Computed values

Within r2SCAN, Co₂ScTi₃ (Pmc2₁) is found to have a formation energy of -0.1 eV per atom.
Within r2SCAN, CuMoO₄-III is found to have a C44 of 73.5 GPa, a C55 of 62.3 GPa, a C66 of 69.8 GPa, a C14 of -4.4 GPa, a C15 of -58.7 GPa and a C16 of -33.0 GPa.
Within r2SCAN, H₂Mg₃NaO₁₂P₃ (C2/c) is found to have a C46 of 9.5 GPa.
Within LDA, iridium at the aluminum position (Ir_Al) (11-fold site) in Al₃Cu₂ (P3̄m1) (1 in 18) is found to have an electronic DOS in a window of about ±0.4 eV centered on the Fermi energy of 0.235 states/eV per atom.